DFT results

Calculations on a dilute As solute in Zr6N5 (C2/m) with r²SCAN yield a solution energy of As of 0.47 eV, an As solution enthalpy at saturation of 3.36 eV and a relaxation volume of the As solute of 15.6 Å3.